Q: What does r2SCAN+rVV10 give for Th5As4Te in R-3m, rhombohedral?
A: The shear modulus is 44 GPa and the Young's modulus is 115 GPa.